Calculated properties

## CuZnRhF6 [P42nm, No. 102]
r²SCAN shifted to the HSE06 gap results
refractive index at 589 nm (across c): 0.32
refractive index at 589 nm (along c): 0.88

## Cs2RbAgCl4 [Cmcm, No. 63]
r²SCAN+rVV10 shifted to the HSE06 gap results
refractive index at 589 nm (along a): 1.67
refractive index at 589 nm (along b): 1.65
refractive index at 589 nm (along c): 1.64

## K2CrWN4 [P1, No. 1]
r²SCAN shifted to the HSE06 gap results
refractive index at 589 nm (nearly perpendicular to the ac plane): 3.37
refractive index at 589 nm (at 56° from c): 3.50
refractive index at 589 nm (at 26° from a): 3.72

## K2Ti2Sn2O7 [P-3m1, No. 164]
r²SCAN shifted to the HSE06 gap results
refractive index at 589 nm (across c): 2.10
refractive index at 589 nm (along c): 1.92

## LiAgThSe3 [Cmcm, No. 63]
r²SCAN+rVV10 shifted to the HSE06 gap results
refractive index at 589 nm (along a): 2.96
refractive index at 589 nm (along b): 2.82
refractive index at 589 nm (along c): 2.88

## SnGe2TeSe2 [Cmc21]
r²SCAN+rVV10 shifted to the HSE06 gap results
refractive index at 589 nm (along a): 4.87
refractive index at 589 nm (along b): 2.91
refractive index at 589 nm (along c): 3.50

## Ba3Ga2Sb4 [C2/c, No. 15]
r²SCAN+rVV10 shifted to the HSE06 gap results
refractive index at 589 nm (at 44° from c): 3.92
refractive index at 589 nm (at 44° from a): 4.34
refractive index at 589 nm (along b): 4.48

## ScNpBr6 [C2/m, No. 12]
r²SCAN+rVV10 shifted to the HSE06 gap results
refractive index at 589 nm (along b): 1.94
refractive index at 589 nm (at 28° from c): 2.07
refractive index at 589 nm (at 45° from a): 2.13

## RbNaPtS2 [Cmc21, No. 36]
r²SCAN shifted to the HSE06 gap results
refractive index at 589 nm (along a): 2.80
refractive index at 589 nm (along b): 2.20
refractive index at 589 nm (along c): 2.26

## C5H8CuO5 [P21/c]
r²SCAN+rVV10 shifted to the HSE06 gap results
refractive index at 589 nm (nearly perpendicular to the bc plane): 1.54
refractive index at 589 nm (along b): 1.69
refractive index at 589 nm (at 8° from c): 1.70

## TlCaNdCl6 [P-31c, No. 163]
r²SCAN+rVV10 shifted to the HSE06 gap results
refractive index at 589 nm (across c): 1.80
refractive index at 589 nm (along c): 1.78

## LiTlSm2S4 [Cmcm, No. 63]
r²SCAN+rVV10 shifted to the HSE06 gap results
refractive index at 589 nm (along a): 2.66
refractive index at 589 nm (along b): 2.65
refractive index at 589 nm (along c): 2.59

## K3Ag2O4 [Cmcm, No. 63]
r²SCAN shifted to the HSE06 gap results
refractive index at 589 nm (along a): 2.86
refractive index at 589 nm (along b): 1.90
refractive index at 589 nm (along c): 4.78

## LiGdSe2 [R-3m]
r²SCAN shifted to the HSE06 gap results
refractive index at 589 nm (across c): 2.76
refractive index at 589 nm (along c): 2.61

## IrBiAs [P21/c, No. 14]
r²SCAN shifted to the HSE06 gap results
refractive index at 589 nm (along b): 4.19
refractive index at 589 nm (at 44° from a): 4.78
refractive index at 589 nm (at 20° from c): 5.01

## C3H4BrCdN3S [P21/c, No. 14]
r²SCAN+rVV10 shifted to the HSE06 gap results
refractive index at 589 nm (at 10° from c): 1.78
refractive index at 589 nm (along b): 1.95
refractive index at 589 nm (at 35° from a): 1.96

## FeSb3(PO4)6 [R3, No. 146]
r²SCAN+U shifted to the HSE06 gap results
refractive index at 589 nm (across c): 1.68
refractive index at 589 nm (along c): 1.67

## TlBiZn2Cl8 [R-3]
r²SCAN shifted to the HSE06 gap with spin–orbit coupling results
refractive index at 589 nm (across c): 2.08
refractive index at 589 nm (along c): 2.09

## Rb2Pb(CO3)2 [R-3m, No. 166]
r²SCAN shifted to the HSE06 gap results
refractive index at 589 nm (across c): 1.80
refractive index at 589 nm (along c): 1.63

## GdDyCCl2 [P3m1, No. 156]
r²SCAN+rVV10 shifted to the HSE06 gap results
refractive index at 589 nm (across c): 2.42
refractive index at 589 nm (along c): 2.57

## Na3MnTi2Se6 [P-1, No. 2]
r²SCAN shifted to the HSE06 gap results
refractive index at 589 nm (at 29° from a): 2.26
refractive index at 589 nm (at 16° from c): 2.64
refractive index at 589 nm (at 59° from b): 3.41

## NaHg2O2I [P6222, No. 180]
r²SCAN shifted to the HSE06 gap results
refractive index at 589 nm (across c): 2.39
refractive index at 589 nm (along c): 2.14

## C11H17N5O5 [C2, No. 5]
r²SCAN+rVV10 shifted to the HSE06 gap results
refractive index at 589 nm (along b): 1.55
refractive index at 589 nm (along c): 1.80
refractive index at 589 nm (perpendicular to the bc plane): 1.89

## InCl5 [P2/m, No. 10]
r²SCAN+rVV10 shifted to the HSE06 gap results
refractive index at 589 nm (at 18° from a): 1.79
refractive index at 589 nm (along b): 1.79
refractive index at 589 nm (at 14° from c): 1.96